First-principles data

We ran r2SCAN+rVV10 on cubic Cs$_2$LiGdBr$_6$ in Fm-3m and found that its highest Br NQR frequency is 33.0 MHz.

We ran r2SCAN on Sc2Ni3Pt3 in Pmmm and found that its closest Ni–Ni contact distance is 2.68 Å, its distance between the nearest nickel and platinum atoms is 2.68 Å, its distance between the nearest scandium and nickel atoms is 2.68 Å and its distance between the nearest scandium and platinum atoms is 2.69 Å.